## rhombohedral Sr3YIrO6 [R-3c, rhombohedral]
r2SCAN results
per-axis u_rms of O at T = 0 K: 5.7 pm
per-axis u_rms of O at room temperature: 8.3 pm
per-axis u_rms of Sr at T = 0 K: 3.8 pm
per-axis u_rms of Sr at room temperature: 7.6 pm
per-axis u_rms of Y at T = 0 K: 3.4 pm
per-axis u_rms of Y at room temperature: 6.5 pm

## Ag6W3O8(TeO3)4 [C2/c], Te vacancy, site 8f at 0.23 0.37 0.65
HSE06 results
ε(+/0) − E_v: 0.48 eV
E_c − ε(+/0): 3.41 eV
ε(0/-) − E_v: 0.82 eV
E_c − ε(0/-): 3.07 eV

## tetragonal TlCeCu2F8 [I422, tetragonal]
r²SCAN+U results
m_h* (ab plane): 27 m_e
effective hole mass along the crystallographic c axis: 11 m_e

## amorphous Al0.6Ta0.4O1.9 on 4H-SiC
r²SCAN with hybrid band edges results
remark: a learned potential made the glass
valence band offset (barrier for holes): 2.584 eV

## C11H15N3O4S [P-1]
r²SCAN+rVV10 results
electron effective mass m*: 8.60 m_e

## monoclinic Ag3MoCl7 [Cm, monoclinic]
HSE06 results
theoretical E_g^dir: 1.19 eV

## tetragonal TiTaSi [I4/mmm, tetragonal]
SG4 results
mean atomic volume: 16.2 Å³ per atom

## monoclinic Cu4Al2InBS8 [C2, monoclinic], -1% (001) biaxial strain
r2SCAN results
theoretical E_g (direct): 1.789 eV

## tetragonal AcRhAsO [P4/nmm, tetragonal]
r2SCAN results
modulus of elasticity in shear: 45 GPa
Young modulus: 116 GPa

## tetragonal EuLi4P3 [P4/mmm, tetragonal]
optPBE-vdW results
net magnetization: 0.81 μB per atom

## Sc4GeSbSe2 [P2/m]
r2SCAN results
resistivity–mean free path product along the worst axis: 25.4 ×10⁻¹⁶ Ω m²

## hexagonal BaY3Ru [P63/mmc, hexagonal], V(Ba)^0 defect, 30-atom supercell, elemental reference states
PBEsol results
formation enthalpy: 1.57 eV

## tetragonal BeAl2SiN4 [I-42m, tetragonal]
r2SCAN results
centroid of the Be-projected phonon DOS: 550 cm-1
centroid of the Al-projected phonon DOS: 458 cm-1
centroid of the Si-projected phonon DOS: 529 cm-1
centroid of the N-projected phonon DOS: 649 cm-1

## orthorhombic yttrium scandate [Imma, orthorhombic]
r2SCAN results
bulk elastic modulus: 167 GPa

## Ba2FeMoO6 [Immm]
r²SCAN+U results
effective electron mass in the b direction: 0.96 m_e
a-axis electron effective mass: 1.2 m_e
electron effective mass along [001]: 4.2 m_e

## monoclinic NH4La(C2O4)2 [P21/c, monoclinic]
r²SCAN+rVV10 results
bulk elastic modulus: 37 GPa

## Sr3Al2NpO9 [P-3m1]
HSE06 results
theoretical bandgap energy: 3.20 eV

## tetragonal TaFeRu2 [P4/mmm, tetragonal]
LDA results
near-Fermi-level density of states (DOS, window half-width ≈ 0.4 eV): 1.172 states/eV per atom
spin polarisation in the vicinity of the Fermi level: -22.39 %
maximum local spin moment: 1.457 μ_B

## orthorhombic YNiAl4 [Cmcm, orthorhombic]
r2SCAN results
absorption cross section per unit volume of a small sphere in water from 400 to 700 nm: 12 μm²/μm³
absorption cross section per unit volume of a small sphere in water from 700 to 1350 nm: 4.8 μm²/μm³

## orthorhombic Sc14HfTi [Amm2, orthorhombic], V(Sc)^0 defect (site 1 of 7), 32-site supercell
optB88-vdW results
near-Fermi-level density of states (DOS, window half-width ≈ 0.4 eV): 1.686 states/eV per atom

## orthorhombic Ba2Tb2Mn4O11 [Ibam, orthorhombic]
r²SCAN+U results
m_e* (DOS): 3.9 m_e
effective density of states in the conduction band at room temperature: 2e+20 cm⁻³
energy distance to the next-lowest conduction band with the same spin orientation: 0.03 eV
effective mass of a hole (m*_h): 0.99 m_e
DOS effective mass m*_DOS (holes): 4.6 m_e
effective DOS N_v (T = 300 K): 2.5e+20 cm⁻³

## triclinic Sc3WMn8 [P1, triclinic]
r2SCAN results
Sc 3d orbital occupancy per atom: 2.0
barycentre of the filled part of the Sc 3d band referenced to the Fermi energy: -1.58 eV
W 5d orbital occupancy per atom: 5.3
barycentre of the filled part of the W 5d band referenced to the Fermi energy: -1.70 eV
Mn 3d orbital occupancy per atom: 5.7
barycentre of the filled part of the Mn 3d band referenced to the Fermi energy: -2.90 eV

## CoSb2-type iridium pernitride
r2SCAN results
electron-phonon contribution to the band gap temperature coefficient at room temperature (fixed lattice): -0.20 meV/K
explicit (electron-phonon) part of the zero-point shift of E_g: -87 meV
fixed-lattice el-ph ΔE_g(300 K) including ZPR: -121 meV

## triclinic C13H6Br2ClN2O3Re [P-1, triclinic]
r²SCAN+rVV10 results
unsigned quadrupole coupling constant (QCC) of Cl: 25.9 MHz
highest ν_NQR(Cl): 13.0 MHz

## monoclinic Ge2Sb4STe7 [Cm, monoclinic], V(Te)^0 defect (site 5 of 7), 42-atom supercell, elemental reference states
HSE06 results
remark: doubtful: it includes the strain energy of another functional's geometry
formation enthalpy: 0.89 eV

## orthorhombic La3Sn7 [Cmmm, orthorhombic]
r²SCAN, for the best-conducting or the mean polarisation results
lowest plasmon excitation energy (polarization-averaged or polarized along the best-conducting direction): 13.27 eV

## ternary skutterudite Rh2Ge3Se3
r2SCAN results
mean atoms-in-molecules (AIM) charge on Rh: -0.21 e
mean atoms-in-molecules (AIM) charge on Ge: 0.64 e
mean atoms-in-molecules (AIM) charge on Se: -0.50 e

## monoclinic PbTi2O6 [C2/m, monoclinic], (110) slab
r2SCAN results
surface energy σ: 0.88 J m⁻²

## tetragonal Sc2Ni3CuSi4 [P-4m2, tetragonal]
r2SCAN results
mean atoms-in-molecules (AIM) charge on Sc: 1.63 e
mean atoms-in-molecules (AIM) charge on Ni: -1.04 e
mean atoms-in-molecules (AIM) charge on Cu: -0.39 e
mean atoms-in-molecules (AIM) charge on Si: 0.06 e

## Sr2Ca2Au3 [R-3m]
r2SCAN results
imaginary part of the interband dielectric function at 0.5 eV: 72
imaginary part of the interband dielectric function at 0.75 eV: 59
imaginary part of the interband dielectric function at 1 eV: 32
imaginary part of the interband dielectric function at 1.25 eV: 18
imaginary part of the interband dielectric function at 1.5 eV: 16
imaginary part of the interband dielectric function at 2 eV: 4.5

## SrTaON2 [C2/m]
r2SCAN results
theoretical lowest direct bandgap including spin-orbit interaction: 2.46 eV

## orthorhombic CsAg2I3 [Pnma, orthorhombic]
r²SCAN+rVV10 results
centroid of the Cs-projected phonon DOS: 47 cm-1
centroid of the Ag-projected phonon DOS: 71 cm-1
centroid of the I-projected phonon DOS: 72 cm-1